r2SCAN meta-GGA predicts that a (0001) slab of Ho₂AuZn₁₆ intermetallic in R3m has a molecular CH₄ adsorption energy (DFT, r2SCAN) of -0.21 eV.